First-principles data

When Ba3O in R-3, no. 148 is calculated with r2SCAN, the ratio of the second-greatest to the greatest of the three principal plasma energies is 0.84, the share of sunlight that a flat surface absorbs is 61 %, the transmittance of daylight through a film 10 nm thick is 64 %, the plasmonic quality −ε1/ε2 at 633 nm is 0.00, the reflectance at 633 nm is 31 % and the contrast of the reflectance between polarisations at 633 nm is 8 points.
We ran r2SCAN on Sc3Mg4Al in Im-3m, no. 229 and found that its ratio of the second-greatest to the greatest of the three principal plasma energies is 1, its share of sunlight that a flat surface absorbs is 36 %, its transmittance of daylight through a film 10 nm thick is 30 %, its plasmonic quality −ε1/ε2 at 633 nm is 0.33, its reflectance at 633 nm is 56 % and its contrast of the reflectance between polarisations at 633 nm is 0 points.
We ran r2SCAN on Ca2GeSi in Amm2 and found that its ratio of the second-greatest to the greatest of the three principal plasma energies is 0.85, its share of sunlight that a flat surface absorbs is 63 %, its transmittance of daylight through a film 10 nm thick is 32 %, its plasmonic quality −ε1/ε2 at 555 nm is 0.00, its reflectance at 555 nm is 41 % and its contrast of the reflectance between polarisations at 555 nm is 17 points.
When Ti8Al4CN3 in P-3m1, no. 164 is calculated with r2SCAN+rVV10, the ratio of the second-greatest to the greatest of the three principal plasma energies is 1, the share of sunlight that a flat surface absorbs is 48 %, the transmittance of daylight through a film 10 nm thick is 25 %, the plasmonic quality −ε1/ε2 at 633 nm is 0.00, the reflectance at 633 nm is 43 % and the contrast of the reflectance between polarisations at 633 nm is 6 points.